Computed values

[r2SCAN+rVV10] NaBNH5 (Pbca, #61): mean phonon frequency (Na) = 161 cm-1, mean phonon frequency (B) = 643 cm-1, mean phonon frequency (N) = 533 cm-1, mean phonon frequency (H) = 1476 cm-1
[DFT (r2SCAN)] AgCuGeSe3 (Cc, #9): mean phonon frequency (Ag) = 74 cm-1, mean phonon frequency (Cu) = 118 cm-1, mean phonon frequency (Ge) = 181 cm-1, mean phonon frequency (Se) = 148 cm-1